Simulation summary

When Cd2Be3S3Se2 (space group Imm2) is calculated with PET-OMAD-S (machine-learned potential), the unit-cell volume is 380.2 Å³ and the number of formula units Z is 2.
When Pd4C (space group Pm-3m) is calculated with GGA-PBE, the unit-cell volume is 70.14 Å³, the number of formula units Z is 1 and the volume per atom is 14.03 Å³.
When In2HfO5 (space group Cmcm) is calculated with r²SCAN, the unit-cell volume is 457.1 Å³ and the number of formula units Z is 4.
When rhombohedral NaBiO$_{3}$ (space group #161) is calculated with r²SCAN, the unit-cell volume (hexagonal axes) is 394.8 Å³ and the number of formula units Z is 6.
We ran r²SCAN on orthorhombic BeSeO$_{3}$ (space group #61) and found that its unit-cell volume (40 atoms) is 482.4 Å³.
When orthorhombic YMnFeO$_{5}$ (space group #55) is calculated with r2SCAN+U, the unit-cell volume is 354.2 Å³ and the number of formula units Z is 4.
When hexagonal Ba$_{2}$Sr$_{2}$V$_{2}$O$_{9}$ (space group #176) is calculated with PBE+U, the unit-cell volume is 486.6 Å³ and the number of formula units Z is 2.
When karelianite (V$_{2}$O$_{3}$) is calculated with SevenNet-l3i5 (machine-learned potential), the unit-cell volume (hexagonal axes, 30 atoms) is 321.8 Å³.